Task: estimate the HSE06 hybrid DFT result for Na2CaMgAs2 in P-4m2.
Answer: unit-cell volume 157.1 Å³ and number of atoms in the cell 6